crystal & symmetry & functional & DOS at the Fermi level [per eV per atom] \\
\hline
LaYAsS & No. 160 & r²SCAN+rVV10 & 0.33 \\
TaNb$_{2}$Se$_{6}$ & No. 12 & r²SCAN+rVV10 & 0.42 \\
Pd$_{12}$AgAl$_{3}$ & No. 123 & r²SCAN & 0.79 \\
Ca2Ag4ZnAl3 & P-4m2 & r²SCAN & 0.52 \\
Zr$_{2}$Ni$_{2}$Zn$_{3}$ & No. 12 & r²SCAN & 0.58 \\
Gd$_{3}$NiGa$_{5}$ & No. 189 & r²SCAN & 0.25 \\
La$_{2}$PtZn & No. 11 & r²SCAN & 0.69 \\
La$_{5}$Co$_{2}$Pt & No. 140 & r²SCAN & 0.79 \\
Ni$_{3}$Ru$_{2}$Pt$_{4}$ & No. 12 & r²SCAN & 1.11 \\
Ba3Ir2Si4 & C2/m & r²SCAN & 0.71 \\
V3CoIr6 & P21/m & r²SCAN & 0.57 \\
RhPtZn6 & Fmmm & r²SCAN & 0.32 \\